When NiGeF6 (R-3) is calculated with r²SCAN+U shifted to the HSE06 gap, the n_∞ is 1.49, the ion-clamped dielectric constant is 2.22, the n at 589 nm is 1.50, the birefringence in the long-wavelength limit is 0.002, the optical anisotropy Δn (589 nm) is 0.002 and the Abbe coefficient is 82.
When LaRhNiP2 (I-4m2) is calculated with MACE-MPA-0 (machine-learned potential), the minimum optical phonon frequency ω_min at the Γ point (imaginary modes negative) is 85.24 cm⁻¹.